Simulation summary

We ran DFT (r2SCAN) on a disordered solid solution of ZnTixGe1−xO3 (x = 0.375) [R-3, No. 148] and found that its mixing enthalpy ΔH_mix is 14.2 meV/atom, its solid-solution interaction parameter W is 0.303 eV per shared site, its theoretical density is 5.85 g/cm3 and its departure of the cell volume from Vegard's law (positive if larger) is 0.1 %.
We ran r2SCAN+rVV10 on a disordered solid solution of InAs1−xSbx (x = 0.111) [F-43m, No. 216] and found that its mixing enthalpy ΔH_mix is 7.0 meV/atom, its solid-solution interaction parameter W is 0.142 eV per shared site, its theoretical density is 5.62 g/cm3 and its departure of the cell volume from Vegard's law (positive if larger) is 0.0 %.
We ran DFT (r2SCAN) on a random alloy of CaRu0.75Rh0.25O3 [Pnma] and found that its mixing enthalpy ΔH_mix is -16.8 meV/atom, its solid-solution interaction parameter W is -0.449 eV per shared site, its net spin magnetic moment per atom is 0.35 μB/atom, its theoretical density is 5.56 g/cm3 and its departure of the cell volume from Vegard's law (positive if larger) is 0.2 %.
We ran DFT (r2SCAN) on a disordered solid solution of GaxV1−xN (x = 0.75) [P63mc, No. 186] and found that its mixing enthalpy ΔH_mix is 125.4 meV/atom, its solid-solution interaction parameter W is 1.337 eV per shared site, its theoretical density is 5.67 g/cm3 and its departure of the cell volume from Vegard's law (positive if larger) is 4.1 %.
We ran DFT (r2SCAN) on a disordered solid solution of CoAl1−xGax (x = 0.767) [Pm-3m, No. 221] and found that its mixing enthalpy ΔH_mix is -1.0 meV/atom, its solid-solution interaction parameter W is -0.011 eV per shared site, its net spin magnetic moment per atom is 0.00 μB/atom, its theoretical density is 8.52 g/cm3 and its departure of the cell volume from Vegard's law (positive if larger) is -0.1 %.
When a disordered solid solution of (MgxMn1−x)2Si (x = 0.9285) [Fm-3m, No. 225] is calculated with DFT (r2SCAN), the mixing enthalpy ΔH_mix is 13.1 meV/atom, the solid-solution interaction parameter W is 0.295 eV per shared site, the theoretical density is 2.14 g/cm3 and the departure of the cell volume from Vegard's law (positive if larger) is 0.4 %.
When a disordered solid solution of NixCu1−xWO4 (x = 0.5) [P2/c, No. 13] is calculated with r2SCAN+U, the mixing enthalpy ΔH_mix is 9.0 meV/atom, the solid-solution interaction parameter W is 0.216 eV per shared site, the net spin magnetic moment per atom is 0.00 μB/atom, the theoretical density is 7.90 g/cm3 and the departure of the cell volume from Vegard's law (positive if larger) is -1.0 %.
When a random alloy of WFeB [I4/mcm] is calculated with DFT (r2SCAN) (remark: The cell didn't keep the structure that is given, since the atoms of one kind of site moved 0.18 Å together, so its values are those of a distorted form), the mixing enthalpy ΔH_mix is 116.3 meV/atom, the solid-solution interaction parameter W is 0.698 eV per shared site, the net spin magnetic moment per atom is 0.78 μB/atom, the theoretical density is 12.68 g/cm3 and the departure of the cell volume from Vegard's law (positive if larger) is 2.9 %.
When a disordered solid solution of MnxSc1−xCoSi (x = 0.25) [Pnma, No. 62] is calculated with DFT (r2SCAN), the mixing enthalpy ΔH_mix is 25.5 meV/atom, the solid-solution interaction parameter W is 0.408 eV per shared site, the theoretical density is 5.34 g/cm3 and the departure of the cell volume from Vegard's law (positive if larger) is 0.5 %.
When a disordered solid solution of GaSb1−xPx (x = 0.756) [F-43m, No. 216] is calculated with r2SCAN+rVV10, the mixing enthalpy ΔH_mix is 43.0 meV/atom, the solid-solution interaction parameter W is 0.466 eV per shared site, the theoretical density is 4.66 g/cm3 and the departure of the cell volume from Vegard's law (positive if larger) is -0.3 %.
When a disordered solid solution of GaxIn1−xSb (x = 0.378) [F-43m, No. 216] is calculated with r2SCAN+rVV10, the mixing enthalpy ΔH_mix is 12.2 meV/atom, the solid-solution interaction parameter W is 0.104 eV per shared site, the theoretical density is 5.66 g/cm3 and the departure of the cell volume from Vegard's law (positive if larger) is -0.1 %.
We ran r2SCAN+rVV10 on a disordered solid solution of (SbxIn1−x)2S3 (x = 0.625) [Pnma, No. 62] (remark: The cell didn't keep the structure that is given, since its atoms moved up to 1.2 Å from their sites, so its values are those of a distorted form) and found that its mixing enthalpy ΔH_mix is -0.4 meV/atom, its solid-solution interaction parameter W is -0.005 eV per shared site, its theoretical density is 4.58 g/cm3 and its departure of the cell volume from Vegard's law (positive if larger) is -3.4 %.